{"compound": "yttrium nickel phosphide (YNi6P4)", "space_group": "P-6m2", "method": "r²SCAN", "energy above the ground-state hull [meV/atom]": 72, "cohesive energy E_c [eV/atom]": 4.86, "density of states at the Fermi level [per eV per atom]": 0.37, "unrenormalized Sommerfeld coefficient γ_0 [mJ/(mol K²)]": 9.5, "crystal density [g/cm^3]": 6.99}
{"compound": "Y5Ag2In4 intermetallic", "space_group": "Pbam", "method": "r²SCAN", "energy above the ground-state hull [meV/atom]": 6, "cohesive energy E_c [eV/atom]": 3.81, "density of states at the Fermi level [per eV per atom]": 0.62, "unrenormalized Sommerfeld coefficient γ_0 [mJ/(mol K²)]": 15.9, "crystal density [g/cm^3]": 6.71}
{"compound": "Fe2AlB2 MAB phase", "system": "uniaxial strain ∥ [100]: +1.2%", "method": "PBEsol+DMFT", "Sommerfeld parameter γ [mJ/(mol K²)]": 29.190}
{"compound": "Y2AlSn2", "space_group": "Immm", "method": "r²SCAN", "energy above the ground-state hull [meV/atom]": 63, "cohesive energy E_c [eV/atom]": 4.32, "density of states at the Fermi level [per eV per atom]": 0.49, "unrenormalized Sommerfeld coefficient γ_0 [mJ/(mol K²)]": 5.80, "crystal density [g/cm^3]": 5.78, "formation energy with SOC [eV/atom]": -0.646}
{"compound": "NiPTe", "space_group": "Pmn2_1", "method": "r²SCAN", "energy above the ground-state hull [meV/atom]": 161, "cohesive energy E_c [eV/atom]": 3.61, "density of states at the Fermi level [per eV per atom]": 0.54, "unrenormalized Sommerfeld coefficient γ_0 [mJ/(mol K²)]": 3.84, "crystal density [g/cm^3]": 6.66, "formation energy with SOC [eV/atom]": -0.165}
{"compound": "calcium tin oxide (CaSn5O11)", "space_group": "Cmcm", "method": "r²SCAN, harmonic", "r²SCAN-calculated S_vib at 298 K [J/(mol K)]": 338, "highest Γ-point phonon frequency without LO-TO splitting (r2SCAN) [cm⁻¹]": 809, "phonon ω_min (r2SCAN, negative if imaginary, else 0) [cm⁻¹]": 0, "frequency of the lowest-lying optic mode at the Brillouin-zone centre (r²SCAN, imaginary taken as negative) [cm⁻¹]": 43, "centre of gravity of the r²SCAN vibrational density of states [cm⁻¹]": 359, "zero-point vibrational energy (ZPVE) from the r2SCAN meta-GGA [meV/atom]": 66.8}
{"compound": "strontium rhodium carbide (Sr2RhC2)", "space_group": "P-3m1", "method": "r²SCAN", "energy above the ground-state hull [meV/atom]": 0.0, "cohesive energy E_c [eV/atom]": 5.14, "density of states at the Fermi level [per eV per atom]": 0.56, "unrenormalized Sommerfeld coefficient γ_0 [mJ/(mol K²)]": 6.55, "crystal density [g/cm^3]": 4.79}
{"compound": "Ti8C2N", "space_group": "C2/m", "method": "r²SCAN", "energy above the ground-state hull [meV/atom]": 93, "cohesive energy E_c [eV/atom]": 5.94, "density of states at the Fermi level [per eV per atom]": 0.66, "unrenormalized Sommerfeld coefficient γ_0 [mJ/(mol K²)]": 17.1, "crystal density [g/cm^3]": 4.58}
{"compound": "iron boride (FeB)", "space_group": "Cmcm", "experiment": "FeB (Pnma): Sommerfeld coefficient 10.33 mJ/(mol K²)", "method": "PBEsol+DMFT", "Sommerfeld parameter γ [mJ/(mol K²)]": 22.90}
{"compound": "MgHfPd2Ga2", "space_group": "P-3m1", "method": "r²SCAN", "energy above the ground-state hull [meV/atom]": 54, "cohesive energy E_c [eV/atom]": 4.28, "density of states at the Fermi level [per eV per atom]": 0.47, "unrenormalized Sommerfeld coefficient γ_0 [mJ/(mol K²)]": 6.60, "crystal density [g/cm^3]": 9.18, "formation energy with SOC [eV/atom]": -0.621}
{"compound": "La5Cu4GaAl15", "space_group": "I4mm", "method": "r²SCAN", "energy above the ground-state hull [meV/atom]": 0.0, "cohesive energy E_c [eV/atom]": 4.19, "density of states at the Fermi level [per eV per atom]": 0.22, "unrenormalized Sommerfeld coefficient γ_0 [mJ/(mol K²)]": 13.0, "crystal density [g/cm^3]": 4.78}
{"compound": "CsAcNb2O7", "space_group": "P4/mmm", "method": "r²SCAN, harmonic, at constant volume", "harmonic heat capacity C_V at 298 K (r2SCAN) [J/(mol K)]": 220}